Simulation summary

- ordered Ba2Si0.5Ge0.5Te2Se2 (Pm): r2SCAN meta-GGA average first-shell bond length around the Te site 2.532 Å
- Mg14CoAlO16 (Pmmm): r2SCAN+U average electron effective mass 0.38 m_e
- AlAsO4 (Cmmm): DFT-LDA lowest Γ-point phonon frequency excluding acoustic modes (imaginary reported as negative) 159.8 cm^-1
- Mg2BeZn3Te6 (P3m1): r2SCAN meta-GGA atomic volume 29.3 Å3/atom
- CdZn4Te4S (Imm2): r2SCAN+rVV10 elastic modulus c44 32.7 GPa, elastic modulus c55 31.4 GPa, elastic modulus c66 14.6 GPa
- Zn2CoF6 (Cmmm): r2SCAN+U computed minimum vertical gap between the valence and conduction bands 3.30 eV
- C13H11N3O2Os (P-1): r2SCAN+rVV10 shifted to the HSE06 gap n(589 nm) at 25° from the a axis 1.74, real part of the refractive index at 589 nm with the electric field 21° off the b axis 2.12, refractive index at 589 nm at 18° to the c axis 2.26
- chromia(0001) [R-3c] on MgAl2C2(0001) [P-3m1]: r2SCAN+rVV10 with HSE06 band edges valence-band edge of the film above that of the substrate -2.93 eV, conduction-band edge of the film above that of the substrate -0.91 eV
- substitutional O on the As site at the Pt(001)/GaAs(001) interface, 0.78×10¹⁴ atoms/cm²: r2SCAN meta-GGA (remark: an idealized interface; this method failed its lab check on Si and Ge) electron barrier change due to interface doping, Φ_Bn(doped) − Φ_Bn(clean) -0.11 eV
- K3Sr(CO3)(PO4) (P21/m): r2SCAN meta-GGA average electron effective mass 0.64 m_e
- Ca2NiCoO6 (I4/m): r2SCAN+U electric field gradient V_zz at Ca -4.02 ×10²¹ V/m², asymmetry parameter of the electric field gradient at Ca 0.00, unsigned quadrupole coupling constant (QCC) of Ca 3.96 MHz, highest nuclear quadrupole resonance frequency of calcium 0.850 MHz, electric field gradient V_zz at Ni 1.74 ×10²¹ V/m², asymmetry parameter of the electric field gradient at Ni 0.00
- Cd2Zn5S7 (R3m): MACE-MPA-0 (machine-learned potential) lowest Γ-point phonon frequency excluding acoustic modes (imaginary reported as negative) 27.61 cm^-1
- BaMoO4 (P21/m), Co on Mo's site: r2SCAN with HSE06 band edges (3-/2-) level relative to the valence band maximum 4.52 eV, (3-/2-) level's depth below the conduction band minimum 1.08 eV
- TiNbSnN (P-6m2): r2SCAN meta-GGA plasma frequency 5.12 eV, rms band velocity at the Fermi level 5.93 ×10⁵ m/s, electrical resistivity times electron MFP 11.9 ×10⁻¹⁶ Ω m², lowest plasma frequency ω_p 3.40 eV, maximum plasma energy ħω_p 5.79 eV, ρλ product along the best axis 9.27 ×10⁻¹⁶ Ω m²
- wurtzite BP (P63mc), T = 300 K: r2SCAN meta-GGA lattice component of thermal conductivity (κ_l) 400 W/m-K, isotopically pure lattice thermal conductivity 440 W/m-K, polycrystalline lattice thermal conductivity (100 nm grain size) 93 W/m-K, lattice thermal diffusivity α_L 190 mm²/s, ρc_v 2.07 MJ/(m³ K), heat-capacity-weighted anharmonic linewidth (% of frequency) 0.15; vs lab value: BP (F-43m): thermal conductivity = 490 W/(m K)
- Ni12CuAl3 (P4/mmm): r2SCAN + spin-orbit coupling spin contribution to the magnetization 0.32 T
- Tutton salt Cs2Mg(SeO4)2·6H2O: r2SCAN meta-GGA hole effective mass along [010] 23 m_e, hole effective mass at 13 degrees from the direction perpendicular to the bc plane 29 m_e
- ScMg3TiSb4 (Cmc21): r2SCAN+rVV10 computed E_g 0.00 eV
- Li3RuO4 (P2/c): r2SCAN meta-GGA density-of-states mass of conduction electrons 16 m_e, effective density of states for electrons at T = 300 K 1.6e+21 cm⁻³, CB1–CB2 separation within the CBM spin channel 0.00 eV, effective mass of holes 8.9 m_e, density-of-states mass m_d* for holes 16 m_e, effective density of states for holes at T = 300 K 1.6e+21 cm⁻³
- Ag2Mg3F8 (C2/m): r2SCAN meta-GGA E_form -2.96 eV/atom
- InCuO (R-3m): MACE-MPA-0 (machine-learned potential) (remark: doubtful: it relaxed to a cell whose proportions differ from the given one's by over 8%) G_VRH 6.34 GPa, VRH-averaged elastic modulus E 18.32 GPa, elastic constant C11 77.62 GPa, elastic constant C12 54.71 GPa, elastic constant C13 42.54 GPa, elastic constant C33 64.85 GPa
- Ni5OF8 (P-1): r2SCAN+U E_form -2.09 eV/atom
- CsCuS4 (P212121): r2SCAN+rVV10 and r2SCAN elastic modulus c11 87.0 GPa, elastic modulus c12 10.3 GPa, elastic modulus c13 7.3 GPa, elastic modulus c22 29.7 GPa, elastic modulus c23 9.7 GPa, elastic modulus c33 32.7 GPa
- Gd3MnI3 (P21/m), (001) facet, outermost layer I, subsurface I and Gd: r2SCAN+rVV10 E_vac − E_F 3.34 eV
- Pt9Cu3B5 (P-62m): r2SCAN + spin-orbit coupling (remark: The undoped crystal's own electrons and holes change the coefficient by 10 μV/K or more up to 10²¹ per cm³ at 300 K, up to 10²¹ at 600 K and up to 10²¹ at 900 K, and the second set's often at heavier doping and lower temperature too. Those values, of which some even have their sign reversed, hang on the overlap, and on giving electrons and holes the same relaxation time. r2SCAN can close a real gap. HSE06 gives these bands no gap) intrinsic σ/τ along the a axis at 300 K 66 ×10¹⁸ per Ω m s, intrinsic σ/τ along the a axis at 600 K 68 ×10¹⁸ per Ω m s, intrinsic σ/τ along the a axis at 900 K 70 ×10¹⁸ per Ω m s, ratio of c-axis electrical conductivity to relaxation time at 300 K without doping 390 ×10¹⁸ per Ω m s, ratio of c-axis electrical conductivity to relaxation time at 600 K without doping 390 ×10¹⁸ per Ω m s, ratio of c-axis electrical conductivity to relaxation time at 900 K without doping 400 ×10¹⁸ per Ω m s
- Mg6Sn2Si (Immm): r2SCAN shifted to the HSE06 gap computed E_onset − E_g 1.45 eV, direct optical absorption onset E_onset at 10 μm⁻¹ 2.22 eV, α_dir(589 nm) 3.4 per μm, ideal solar cell efficiency for a 0.5 μm thick absorber with direct absorption only 2.3 %
- Ca2FeSbO6 (I4/m): r2SCAN+U ΔE to next VB (same spin) 0.14 eV
- Mn3AlTe6 (Pm): r2SCAN+rVV10 G 11.6 GPa, Young's modulus 30.8 GPa, transverse contraction ratio 0.33, crystallographic density D_x 5.63 g cm⁻³, hydrostatic bulk modulus 29.5 GPa, elastic anisotropy index Aᵁ 2.5
- ordered InAs0.5P0.25Sb0.25 (I-4), +1% (001) biaxial strain: r2SCAN meta-GGA lowest Γ-point phonon frequency excluding acoustic modes (imaginary reported as negative) 53.19 cm^-1
- BaZnP2O7 (P-1): r2SCAN meta-GGA G 33 GPa, Young's modulus 83 GPa
- NbW4Mo (Cmm2), (100) facet, 9.5 Å thick film: r2SCAN meta-GGA E_surf 3.89 J/m^2
- beryllium contact to boron phosphide (110): r2SCAN meta-GGA energy per unit interface area 2.22 J/m^2